1. Cu3ScS3 (R-3, no. 148): r²SCAN + SOC (remark: The undoped crystal's own electrons and holes change the coefficient by 10 μV/K or more up to 10¹⁸ per cm³ at 900 K, and the second set's often at heavier doping and lower temperature too. Those values hang on the gap, and on giving electrons and holes the same relaxation time. r2SCAN usually makes a gap too narrow. HSE06 gives these bands a gap of 1.95 eV) undoped thermopower S at 600 K with relaxation time inversely proportional to the DOS 707 μV/K, undoped thermopower S at 900 K with relaxation time inversely proportional to the DOS 493 μV/K
2. ordered Mg0.2Cd0.8Se (R3m, no. 160): r²SCAN + SOC undoped thermopower S at 900 K with relaxation time inversely proportional to the DOS -680 μV/K
3. YPd2Sb (Fm-3m, no. 225): HSE06 + SOC undoped thermopower S at 300 K with relaxation time inversely proportional to the DOS -11 μV/K, undoped thermopower S at 600 K with relaxation time inversely proportional to the DOS -2 μV/K, undoped thermopower S at 900 K with relaxation time inversely proportional to the DOS 3 μV/K
4. Y3In3TiS8 (R-3m): HSE06 + SOC undoped thermopower S at 300 K with relaxation time inversely proportional to the DOS 379 μV/K, undoped thermopower S at 600 K with relaxation time inversely proportional to the DOS 261 μV/K, undoped thermopower S at 900 K with relaxation time inversely proportional to the DOS 212 μV/K
5. TiRuGe (Ima2, no. 46): HSE06 + SOC undoped thermopower S at 300 K with relaxation time inversely proportional to the DOS 2 μV/K, undoped thermopower S at 600 K with relaxation time inversely proportional to the DOS 4 μV/K, undoped thermopower S at 900 K with relaxation time inversely proportional to the DOS -5 μV/K
6. gallium(III) telluride (Imm2, no. 44): r²SCAN + SOC (remark: The undoped crystal's own electrons and holes change the coefficient by 10 μV/K or more up to 10¹⁸ per cm³ at 600 K and up to 10¹⁹ at 900 K, and the second set's often at heavier doping and lower temperature too. Those values, of which some even have their sign reversed, hang on the gap, and on giving electrons and holes the same relaxation time. r2SCAN usually makes a gap too narrow. HSE06 gives these bands a gap of 0.92 eV) undoped thermopower S at 300 K with relaxation time inversely proportional to the DOS -605 μV/K, undoped thermopower S at 600 K with relaxation time inversely proportional to the DOS -242 μV/K, undoped thermopower S at 900 K with relaxation time inversely proportional to the DOS -125 μV/K
7. arsenic triselenide (P-1, no. 2): HSE06 + SOC undoped thermopower S at 900 K with relaxation time inversely proportional to the DOS -60 μV/K
8. DyCu4In (F-43m, no. 216): r²SCAN + SOC (remark: The undoped crystal's own electrons and holes change the coefficient by 10 μV/K or more up to 10²¹ per cm³ at 300 K, up to 10²¹ at 600 K and up to 10²¹ at 900 K, and the second set's often at heavier doping and lower temperature too. Those values hang on the overlap, and on giving electrons and holes the same relaxation time. r2SCAN can close a real gap. In the DFT code and without spin-orbit coupling, HSE06 gives these bands no gap) undoped thermopower S at 300 K with relaxation time inversely proportional to the DOS -95 μV/K, undoped thermopower S at 600 K with relaxation time inversely proportional to the DOS -79 μV/K, undoped thermopower S at 900 K with relaxation time inversely proportional to the DOS -55 μV/K
9. TiS3 (P21/m): r²SCAN + SOC (remark: The undoped crystal's own electrons and holes change the coefficient by 10 μV/K or more up to 10¹⁹ per cm³ at 600 K and up to 10¹⁹ at 900 K, and the second set's often at heavier doping and lower temperature too. Those values hang on the gap, and on giving electrons and holes the same relaxation time. r2SCAN usually makes a gap too narrow. HSE06 gives these bands a gap of 1.08 eV) undoped thermopower S at 300 K with relaxation time inversely proportional to the DOS -31 μV/K, undoped thermopower S at 600 K with relaxation time inversely proportional to the DOS 38 μV/K, undoped thermopower S at 900 K with relaxation time inversely proportional to the DOS 34 μV/K
10. Zn4InAs3 (R-3m, no. 166): r²SCAN + SOC (remark: The undoped crystal's own electrons and holes change the coefficient by 10 μV/K or more up to 10²¹ per cm³ at 300 K, up to 10²¹ at 600 K and up to 10²¹ at 900 K, and the second set's often at heavier doping and lower temperature too. Those values, of which some even have their sign reversed, hang on the overlap, and on giving electrons and holes the same relaxation time. r2SCAN can close a real gap. HSE06 gives these bands no gap) undoped thermopower S at 300 K with relaxation time inversely proportional to the DOS -3 μV/K, undoped thermopower S at 600 K with relaxation time inversely proportional to the DOS -6 μV/K, undoped thermopower S at 900 K with relaxation time inversely proportional to the DOS -9 μV/K
11. BaZnPb (P63/mmc, no. 194): r²SCAN + SOC (remark: The undoped crystal's own electrons and holes change the coefficient by 10 μV/K or more up to 10²⁰ per cm³ at 300 K, up to 10²⁰ at 600 K and up to 10²¹ at 900 K, and the second set's often at heavier doping and lower temperature too. Those values, of which some even have their sign reversed, hang on the overlap, and on giving electrons and holes the same relaxation time. r2SCAN can close a real gap) undoped thermopower S at 300 K with relaxation time inversely proportional to the DOS 13 μV/K, undoped thermopower S at 600 K with relaxation time inversely proportional to the DOS 28 μV/K, undoped thermopower S at 900 K with relaxation time inversely proportional to the DOS 28 μV/K
12. ordered Mg0.5Hg0.5S (P3m1, no. 156): HSE06 + SOC undoped thermopower S at 900 K with relaxation time inversely proportional to the DOS -940 μV/K
13. arsenopyrite-type rhodium diantimonide: r²SCAN + SOC (remark: The undoped crystal's own electrons and holes change the coefficient by 10 μV/K or more up to 10¹⁹ per cm³ at 300 K, up to 10²⁰ at 600 K and up to 10²⁰ at 900 K, and the second set's often at heavier doping and lower temperature too. Those values, of which some even have their sign reversed, hang on the gap, and on giving electrons and holes the same relaxation time. HSE06 gives these bands a gap of 0.14 eV) undoped thermopower S at 300 K with relaxation time inversely proportional to the DOS 44 μV/K, undoped thermopower S at 600 K with relaxation time inversely proportional to the DOS 69 μV/K, undoped thermopower S at 900 K with relaxation time inversely proportional to the DOS 55 μV/K
14. ordered In0.5Ga0.5N (Pmc21, no. 26): HSE06 + SOC undoped thermopower S at 900 K with relaxation time inversely proportional to the DOS -878 μV/K
15. ordered AgIn0.5Ga0.5Te2 (I-42m, no. 121): HSE06 + SOC undoped thermopower S at 300 K with relaxation time inversely proportional to the DOS -716 μV/K, undoped thermopower S at 600 K with relaxation time inversely proportional to the DOS -377 μV/K, undoped thermopower S at 900 K with relaxation time inversely proportional to the DOS -255 μV/K
16. CaGaSn (P63/mmc, no. 194): HSE06 + SOC undoped thermopower S at 300 K with relaxation time inversely proportional to the DOS 18 μV/K, undoped thermopower S at 600 K with relaxation time inversely proportional to the DOS 23 μV/K, undoped thermopower S at 900 K with relaxation time inversely proportional to the DOS 24 μV/K
17. SbS (P-3m1, no. 164): HSE06 + SOC undoped thermopower S at 300 K with relaxation time inversely proportional to the DOS -152 μV/K, undoped thermopower S at 600 K with relaxation time inversely proportional to the DOS -103 μV/K, undoped thermopower S at 900 K with relaxation time inversely proportional to the DOS -77 μV/K
18. defect chalcopyrite mercury indium selenide: HSE06 + SOC undoped thermopower S at 900 K with relaxation time inversely proportional to the DOS -754 μV/K
19. YMoB4 (Pbam, no. 55): HSE06 + SOC undoped thermopower S at 600 K with relaxation time inversely proportional to the DOS 64 μV/K, undoped thermopower S at 900 K with relaxation time inversely proportional to the DOS 82 μV/K
20. Al5P3Se3 (Pmm2, no. 25): r²SCAN + SOC undoped thermopower S at 600 K with relaxation time inversely proportional to the DOS -926 μV/K, undoped thermopower S at 900 K with relaxation time inversely proportional to the DOS -590 μV/K
21. CuGa3P2Se2 (P-4m2, no. 115): HSE06 + SOC undoped thermopower S at 900 K with relaxation time inversely proportional to the DOS -830 μV/K
22. BaMg5Si3 (Cmcm, no. 63): HSE06 + SOC undoped thermopower S at 300 K with relaxation time inversely proportional to the DOS 17 μV/K, undoped thermopower S at 600 K with relaxation time inversely proportional to the DOS -9 μV/K, undoped thermopower S at 900 K with relaxation time inversely proportional to the DOS -18 μV/K
23. Mg3BiN (Pm-3m, no. 221): HSE06 + SOC undoped thermopower S at 600 K with relaxation time inversely proportional to the DOS -55 μV/K, undoped thermopower S at 900 K with relaxation time inversely proportional to the DOS -74 μV/K
24. BaZnSi (P63/mmc, no. 194): r²SCAN + SOC (remark: The undoped crystal's own electrons and holes change the coefficient by 10 μV/K or more up to 10²¹ per cm³ at 300 K, up to 10²¹ at 600 K and up to 10²¹ at 900 K, and the second set's often at heavier doping and lower temperature too. Those values, of which some even have their sign reversed, hang on the overlap, and on giving electrons and holes the same relaxation time. r2SCAN can close a real gap. HSE06 gives these bands no gap) undoped thermopower S at 300 K with relaxation time inversely proportional to the DOS 1 μV/K, undoped thermopower S at 600 K with relaxation time inversely proportional to the DOS 3 μV/K, undoped thermopower S at 900 K with relaxation time inversely proportional to the DOS 9 μV/K
25. Cu2ZnGeSe2S2 (Pmn21, no. 31): HSE06 + SOC undoped thermopower S at 900 K with relaxation time inversely proportional to the DOS -788 μV/K
26. Ag(C4H4N2)(NO2) (C2/c): r²SCAN + SOC undoped thermopower S at 900 K with relaxation time inversely proportional to the DOS -750 μV/K
27. α-BaZn2As2 (Pnma, no. 62): r²SCAN + SOC (remark: The undoped crystal's own electrons and holes change the coefficient by 10 μV/K or more up to 10¹⁸ per cm³ at 600 K and up to 10¹⁹ at 900 K, and the second set's often at heavier doping and lower temperature too. Those values, of which some even have their sign reversed, hang on the gap, and on giving electrons and holes the same relaxation time. r2SCAN usually makes a gap too narrow. HSE06 gives these bands a gap of 0.72 eV) undoped thermopower S at 600 K with relaxation time inversely proportional to the DOS -140 μV/K, undoped thermopower S at 900 K with relaxation time inversely proportional to the DOS -155 μV/K
28. Sr5P3F (P63/mcm, no. 193): r²SCAN + SOC undoped thermopower S at 900 K with relaxation time inversely proportional to the DOS 662 μV/K
29. Ba2MgAsP (Cmc21): r²SCAN + SOC undoped thermopower S at 600 K with relaxation time inversely proportional to the DOS -780 μV/K, undoped thermopower S at 900 K with relaxation time inversely proportional to the DOS -613 μV/K
30. Ag2AuAsS4 (I-4): r²SCAN + SOC (remark: The undoped crystal's own electrons and holes change the coefficient by 10 μV/K or more up to 10¹⁸ per cm³ at 300 K, up to 10¹⁹ at 600 K and up to 10²⁰ at 900 K, and the second set's often at heavier doping and lower temperature too. Those values, of which some even have their sign reversed, hang on the gap, and on giving electrons and holes the same relaxation time. r2SCAN usually makes a gap too narrow. HSE06 gives these bands a gap of 0.83 eV) undoped thermopower S at 300 K with relaxation time inversely proportional to the DOS -298 μV/K, undoped thermopower S at 600 K with relaxation time inversely proportional to the DOS -125 μV/K, undoped thermopower S at 900 K with relaxation time inversely proportional to the DOS -78 μV/K
31. Cd2Ge2AsP3 (C2): HSE06 + SOC undoped thermopower S at 900 K with relaxation time inversely proportional to the DOS -744 μV/K
32. orthorhombic bismuth sulfide: r²SCAN + SOC (remark: The undoped crystal's own electrons and holes change the coefficient by 10 μV/K or more up to 10¹⁸ per cm³ at 900 K, and the second set's often at heavier doping and lower temperature too. Those values hang on the gap, and on giving electrons and holes the same relaxation time. r2SCAN usually makes a gap too narrow) undoped thermopower S at 600 K with relaxation time inversely proportional to the DOS -843 μV/K, undoped thermopower S at 900 K with relaxation time inversely proportional to the DOS -589 μV/K